Calculated properties

TlSc2F7 (thallium scandium fluoride) (Cmmm) | r2SCAN meta-GGA | Vzz at the Tl nucleus: -7.46 ×10²¹ V/m² | Tl quadrupolar asymmetry parameter ηQ: 0.71 | Vzz at the Sc nucleus: -1.07 ×10²¹ V/m² | Sc quadrupolar asymmetry parameter ηQ: 0.42 | Sc NQCC (absolute value): 5.68 MHz | frequency of the uppermost Sc NQR line: 1.19 MHz
Ca2AgIn5 intermetallic (I4/mmm) | r2SCAN meta-GGA | Vzz at the Ca nucleus: 0.18 ×10²¹ V/m² | Ca quadrupolar asymmetry parameter ηQ: 0.63 | Ca NQCC (absolute value): 0.176 MHz | frequency of the uppermost Ca NQR line: 0.036 MHz | Vzz at the Ag nucleus: -2.29 ×10²¹ V/m² | Ag quadrupolar asymmetry parameter ηQ: 0.00
Ca1 Mn1 O1 Se1 (Cmc2_1) | r2SCAN meta-GGA | Vzz at the Ca nucleus: -3.49 ×10²¹ V/m² | Ca quadrupolar asymmetry parameter ηQ: 0.47 | Ca NQCC (absolute value): 3.44 MHz | frequency of the uppermost Ca NQR line: 0.721 MHz | Vzz at the Mn nucleus: -9.01 ×10²¹ V/m² | Mn quadrupolar asymmetry parameter ηQ: 0.40
Tl2ReF6 (thallium rhenium fluoride) (P-3m1) | r2SCAN meta-GGA | Vzz at the F nucleus: 10.5 ×10²¹ V/m² | F quadrupolar asymmetry parameter ηQ: 0.12
Fe2Pd3Ag intermetallic (P4/mmm) | r2SCAN meta-GGA | Vzz at the Fe nucleus: 3.02 ×10²¹ V/m² | Fe quadrupolar asymmetry parameter ηQ: 0.00 | Vzz at the Ag nucleus: -0.71 ×10²¹ V/m² | Ag quadrupolar asymmetry parameter ηQ: 0.00
Ce2NiF10·8H2O (P2_1/c) | r2SCAN+U+rVV10 | Vzz at the Ni nucleus: -0.42 ×10²¹ V/m² | Ni quadrupolar asymmetry parameter ηQ: 0.86 | Ni NQCC (absolute value): 1.65 MHz | frequency of the uppermost Ni NQR line: 0.919 MHz
Y2RhCu3 intermetallic (Fmmm) | r2SCAN meta-GGA | Vzz at the Rh nucleus: 6.34 ×10²¹ V/m² | Rh quadrupolar asymmetry parameter ηQ: 0.72
As1 Bi1 Ca4 N1 (I4mm) | r2SCAN+rVV10 | Vzz at the Bi nucleus: -12.2 ×10²¹ V/m² | Bi quadrupolar asymmetry parameter ηQ: 0.00 | Bi NQCC (absolute value): 124 MHz | frequency of the uppermost Bi NQR line: 20.7 MHz | Vzz at the As nucleus: -0.40 ×10²¹ V/m² | As quadrupolar asymmetry parameter ηQ: 0.00
NaBaMoF6 (sodium barium molybdenum fluoride) (P312) | r2SCAN+U | Vzz at the F nucleus: 6.99 ×10²¹ V/m² | F quadrupolar asymmetry parameter ηQ: 0.17
AgCuIn2S4 (silver copper indium sulfide) (I-42m) | r2SCAN meta-GGA | Vzz at the In nucleus: 1.83 ×10²¹ V/m² | In quadrupolar asymmetry parameter ηQ: 0.00 | In NQCC (absolute value): 34.1 MHz | frequency of the uppermost In NQR line: 5.68 MHz | Vzz at the S nucleus: -7.35 ×10²¹ V/m² | S quadrupolar asymmetry parameter ηQ: 0.72
MnAu6In intermetallic (C2/m) | r2SCAN meta-GGA | Vzz at the Mn nucleus: 0.80 ×10²¹ V/m² | Mn quadrupolar asymmetry parameter ηQ: 0.20 | Mn NQCC (absolute value): 6.38 MHz | frequency of the uppermost Mn NQR line: 1.90 MHz | Vzz at the In nucleus: -3.09 ×10²¹ V/m² | In quadrupolar asymmetry parameter ηQ: 0.54
CaCdCl4 (P2/m) | r2SCAN+rVV10 | Vzz at the Ca nucleus: 1.13 ×10²¹ V/m² | Ca quadrupolar asymmetry parameter ηQ: 0.28 | Ca NQCC (absolute value): 1.11 MHz | frequency of the uppermost Ca NQR line: 0.237 MHz | Vzz at the Cd nucleus: 2.45 ×10²¹ V/m² | Cd quadrupolar asymmetry parameter ηQ: 0.43
Ge2OF5 (C2/m) | r2SCAN meta-GGA | Vzz at the O nucleus: -13.5 ×10²¹ V/m² | O quadrupolar asymmetry parameter ηQ: 0.19 | O NQCC (absolute value): 8.34 MHz | frequency of the uppermost O NQR line: 2.49 MHz
KTlF3 (potassium thallium fluoride) (P-1) | r2SCAN meta-GGA | Vzz at the K nucleus: -1.67 ×10²¹ V/m² | K quadrupolar asymmetry parameter ηQ: 0.76 | K NQCC (absolute value): 2.43 MHz | frequency of the uppermost K NQR line: 1.33 MHz
La2PdGa2 intermetallic (C2/m) | r2SCAN meta-GGA | Vzz at the Pd nucleus: 15.2 ×10²¹ V/m² | Pd quadrupolar asymmetry parameter ηQ: 0.17 | Pd NQCC (absolute value): 243 MHz | frequency of the uppermost Pd NQR line: 72.5 MHz
LaYRhGe (lanthanum yttrium rhodium germanide) (Amm2) | r2SCAN meta-GGA | Vzz at the La nucleus: 21.2 ×10²¹ V/m² | La quadrupolar asymmetry parameter ηQ: 0.05 | La NQCC (absolute value): 106 MHz | frequency of the uppermost La NQR line: 22.7 MHz | Vzz at the Y nucleus: -1.83 ×10²¹ V/m² | Y quadrupolar asymmetry parameter ηQ: 0.71